First-principles data

| formula | symmetry | method | remark | result |
|---|---|---|---|---|
| zeta-MnZn₁₃ | - | HSE06 | doubtful | volume of the unit cell 427.4 Å³; number of formula units Z 2; volume per atom 15.26 Å³ |
| Mo₁₆Ru₁₉Ir₁₈Zn₂₇ | Amm2, orthorhombic | r²SCAN | - | volume of the unit cell (160 atoms) 2256 Å³ |
| YSbSe | I4/mmm, tetragonal | r2SCAN-L | - | volume of the unit cell 304.4 Å³; number of formula units Z 4; volume per atom 25.37 Å³ |
| ZnSnPAs | R3m | r2SCAN-L | - | volume of the unit cell (hexagonal axes) 288.9 Å³; number of formula units Z 3 |